Calculated properties

Calculations on wurtzite BP (P63mc) with GFN1-xTB (tight binding) yield a cell volume V of 47.93 Å³ and a number of atoms in the cell of 4.